First-principles data

* Zr-Ir-Ga compound ZrIrGa5 [P4/mmm]: r2SCAN Ir–Ga nearest-neighbor distance 2.52 Å, smallest gallium–gallium separation d_min 2.75 Å, Zr–Ga nearest-neighbor distance 2.89 Å
* Ga2AlB2P5 [R3m]: r2SCAN harmonic mean of the directional hole effective masses 0.315 m₀